Measured properties

W by measurement -> Sommerfeld coefficient 0.95 mJ/(mol K²)
UPt3 (extrapolated to 0 K) by measurement -> Sommerfeld coefficient 448 mJ/(mol K²)
Li by measurement -> Sommerfeld coefficient 1.76 mJ/(mol K²)
MnSi by measurement -> Sommerfeld coefficient 36.4 mJ/(mol K²)
CeRhIn5 (approximate value, ambient pressure) by measurement -> Sommerfeld coefficient 56 mJ/(mol K²)
Rh0.9Ru0.1 by measurement -> Sommerfeld coefficient 4.724 mJ/(mol K²)
UBe13 (normal state, from C/T vs T^2 fit above 10 K; not the much larger low-temperature value) by measurement -> Sommerfeld coefficient 185 mJ/(mol K²)
HfNbReTiZr (Im-3m, bcc) by measurement -> Sommerfeld coefficient 28.5 mJ/(mol K²)
YbNi2B2C (approximate, heavy fermion, before low-temperature upturn) by measurement -> Sommerfeld coefficient 199.8 mJ/(mol K²)
LaCu2Si2 (I4/mmm, ThCr2Si2 type, approximate) by measurement -> Sommerfeld coefficient 4 mJ/(mol K²)
UPt3 (hexagonal, normal state) by measurement -> Sommerfeld coefficient 400 mJ/(mol K²)
Pt by measurement -> Sommerfeld coefficient 6.8 mJ/(mol K²)
Sc by measurement -> Sommerfeld coefficient 10.3 mJ/(mol K²)
URu2Si2 by measurement -> Sommerfeld coefficient 65.5 mJ/(mol K²)
C36Rb by measurement -> Sommerfeld coefficient 7.1 mJ/(mol K²)
TaC0.47 (C6) by measurement -> Sommerfeld coefficient 1.2 mJ/(mol K²)
PrBa2Cu3O6 (tetragonal, linear term fitted below Pr magnetic ordering, 1.4 to 4 K) by measurement -> Sommerfeld coefficient 46 mJ/(mol K²)
Sc (P63/mmc, close-packed hexagonal) by measurement -> Sommerfeld coefficient 10.8 mJ/(mol K²)
Ti (P63/mmc, hcp) by measurement -> Sommerfeld coefficient 3.34 mJ/(mol K²)
Fe by measurement -> Sommerfeld coefficient 5.0208 mJ/(mol K²)
UAl2 (Fd-3m, MgCu2 type (C15), spin-fluctuation enhanced, fit including T^3 ln T term) by measurement -> Sommerfeld coefficient 142.29 mJ/(mol K²)
CeAl2 (Fd-3m, MgCu2 type, zero field, below Néel temperature) by measurement -> Sommerfeld coefficient 135 mJ/(mol K²)
Co (P63/mmc, hcp) by measurement -> Sommerfeld coefficient 5.02 mJ/(mol K²)
Nb3Ge (Pm-3n, A15) by measurement -> Sommerfeld coefficient 30.4 mJ/(mol K²)
CeIrIn5 (P4/mmm, HoCoGa5 type) by measurement -> Sommerfeld coefficient 721 mJ/(mol K²)
MgB2 by measurement -> Sommerfeld coefficient 2.4 mJ/(mol K²)
TiH1.99 (fct) by measurement -> Sommerfeld coefficient 4.46 mJ/(mol K²)
CeNi9Ge4 (C/T at 80 mK, not extrapolated; non-Fermi-liquid heavy fermion, 0.08 K) by measurement -> Sommerfeld coefficient 5502 mJ/(mol K²)
UCu3.8Ga1.2 (P6/mmm, CaCu5 type, low-temperature C/T, below 2 K or extrapolated to 0 K) by measurement -> Sommerfeld coefficient 285 mJ/(mol K²)
ZrZn2 (cubic Laves phase (MgCu2 type), zero field) by measurement -> Sommerfeld coefficient 38.1 mJ/(mol K²)
Rb by measurement -> Sommerfeld coefficient 2.58 mJ/(mol K²)
CeAl3 (magnetically ordered state) by measurement -> Sommerfeld coefficient 1300 mJ/(mol K²)